VTa2HfS8 (No. 10) | vdW-DF2 (remark: another spin order may be lower) | net moment 1.80 μB/formula unit
CoRbCsI4 (No. 11) | r2SCAN+U+rVV10 | net moment 0.00 μB/formula unit
Gd3Al4AmO12 (Pm) | DFT-r2SCAN | net moment 1.0 μB/formula unit
RuPo2 (No. 12) | r2SCAN+rVV10 | net moment 0.00 μB/formula unit
ZrTe3 (P21/m) | vdW-DF3-opt2 | net moment 0.00 μB/formula unit
In2AlCo5 (No. 139) | DFT-PBEsol (remark: another spin order may be lower) | net moment 4.94 μB/formula unit
Fe17Gd2B3 (No. 166) | PBE+U (remark: another spin order may be lower) | net moment 20.55 μB/formula unit
Mo3W2Mg3N10 (No. 160) | DFT-r2SCAN | net moment 0.00 μB/formula unit
Fe4Al2C (I41/amd) | DFT-r2SCAN | net moment 1.95 μB/formula unit
LiV3I8 (R-3m) | r2SCAN+U+rVV10 | net moment 8.00 μB/formula unit
GaInAsP (No. 160) | DFT-r2SCAN | net moment 0.00 μB/formula unit
KSi2N3 (Cmc21) | DFT-r2SCAN | net moment 0.00 μB/formula unit
Se3O4 (No. 152) | DFT-r2SCAN | net moment 0.00 μB/formula unit
Cr3Ge (No. 225) | DFT-PBEsol (remark: doubtful; another spin order may be lower) | net moment 1.79 μB/formula unit
NiLaBaSbO6 (No. 8) | DFT-r2SCAN (remark: another spin order may be lower) | net moment 2.0 μB/formula unit
Ni2LaBaN2 (No. 26) | DFT-r2SCAN | net moment 0.00 μB/formula unit
V2LaKO7 (No. 123) | PBE+U | net moment 0.00 μB/formula unit
CH2SCl4 (No. 2) | r2SCAN+D4 | net moment 0.00 μB/formula unit
Re3YB2 (No. 191) | DFT-r2SCAN | net moment 0.00 μB/formula unit
AgKBr2 (No. 10) | r2SCAN+rVV10 | net moment 0.00 μB/formula unit
cubic perovskite FeSrO3 | WC | net moment 3.47 μB/formula unit
Ni2CoP (No. 129) | r2SCAN+rVV10 | net moment 0.00 μB/formula unit
Rh2Sb (Fm-3m) | DFT-r2SCAN | net moment 0.00 μB/formula unit
LaSbO2I2 (No. 8) | r2SCAN+rVV10 | net moment 0.00 μB/formula unit
Na3Tl3VCl8 (R-3m) | r2SCAN+U+rVV10 | net moment 3.0 μB/formula unit
CuSrF4 (No. 140) | DFT (LDA) (remark: other calculations of this phase find no net moment) | net moment 0.99 μB/formula unit
NiO (No. 139) | DFT-HSE06 (remark: another spin order may be lower) | net moment 2.0 μB/formula unit
Mg3SiO (No. 127) | DFT-HSE06 | net moment 0.00 μB/formula unit
VFeO3 (No. 155) | r2SCAN+U | net moment 3.0 μB/formula unit
RuMgAc2O6 (No. 225) | DFT-r2SCAN | net moment 2.0 μB/formula unit
La2LuAlSi2O10 (P-1) | DFT-r2SCAN | net moment 0.00 μB/formula unit
Mg4CuO5 (Immm) | MGGAC (remark: another spin order may be lower) | net moment 1.0 μB/formula unit